Calculated properties

compound	symmetry	system	method	share of the lattice thermal conductivity that is tunnelling between modes at 300 K by the Boltzmann equation in a learned potential [%]	share of the heat-carrying phonons' scattering that is by four-phonon collisions at 300 K by the Boltzmann equation in a learned potential [%]	free path beyond which half of the heat is carried at 300 K by the Boltzmann equation in a learned potential [nm]	lattice thermal conductivity along a at 300 K by the Boltzmann equation in a learned potential [W/(m K)]	lattice thermal conductivity along b at 300 K by the Boltzmann equation in a learned potential [W/(m K)]	lattice thermal conductivity along c at 300 K by the Boltzmann equation in a learned potential [W/(m K)]
BaRbP	Pbcn, #60	temperature: 300	Boltzmann equation in PET-MAD, on a structure that the potential relaxed and DFT didn't	31.87	16.5	3.1	0.48	0.64	0.64
ZnAlON	P3m1	temperature: 300, grain: 20	Boltzmann equation in PET-MAD, on a structure that the potential relaxed and DFT didn't	0.26	4.6	152.8	54.03	54.03	23.87
LaAlTeO6	P312	temperature: 300	Boltzmann equation in PET-MAD, on a structure that the potential relaxed and DFT didn't	2.39	3.6	32.5	8.69	8.69	8.00